DFT results

formula; space group; functional; result
tetragonal BaSrTi2N4; P4mm; DFT (r2SCAN); cell volume (8 atoms) 122.1 Å³
orthorhombic RbKCuAs; Ama2; DFT (PBEsol); "cell volume (16 atoms) 459.4 Å³; volume per atom 28.71 Å³"
trigonal Ga4P2AsSb; P3m1; DFT-LDA; "cell volume 180.0 Å³; number of atoms in the cell 8; volume per atom 22.49 Å³"
Na2LiInBr6; R3; PET-MAD-S 1.6 (machine-learned potential); cell volume (hexagonal axes, Z = 3) 883.3 Å³
tetragonal AgAl3P2Se2; P-4m2; DFT (PBEsol); cell volume (Z = 1) 178.0 Å³
orthorhombic Sr3PbSe4; Pmmm; DFT (PBEsol); "cell volume 235.8 Å³; number of formula units Z 1"
tetragonal Sr2CuInO3S; P4/nmm; DFT (r2SCAN); "cell volume (16 atoms) 260.8 Å³; volume per atom 16.30 Å³"
orthorhombic Tl2HgSe2; Pbam; hybrid DFT (HSE06); "cell volume 335.5 Å³; number of formula units Z 2"
rhombohedral In2SeS; R3m; PET-OMAD-S+D3(BJ) (machine-learned potential); cell volume (hexagonal axes, 12 atoms) 311.2 Å³
monoclinic SmTiO3Cl; C2/m; r2SCAN+rVV10; cell volume (24 atoms) 368.2 Å³
hexagonal SnZnSe2; P6_3mc; SevenNet-l3i5+D3(BJ) (machine-learned potential); cell volume (8 atoms) 219.8 Å³
orthorhombic Na12In2CuAgO8; Amm2; DFT (r2SCAN); cell volume (Z = 2) 849.3 Å³
monoclinic Cd2HgS2Te; Cm; DFT (r2SCAN); "cell volume 343.4 Å³; number of atoms in the cell 12"
monoclinic GeSi13; Cm; Tersoff (force field); cell volume (28 atoms) 565.7 Å³
Ta4NiSi; P4/nbm; DFT-LDA; "cell volume (Z = 2) 182.3 Å³; volume per atom 15.19 Å³"
monoclinic Nb2Mo3; C2/m; SCAN; "cell volume 163.7 Å³; number of formula units Z 2; volume per atom 16.37 Å³"